MgNi2(BO3)2 (Pnn2) by r²SCAN+U -> volume of the conventional unit cell (22 atoms) 202.0 Å³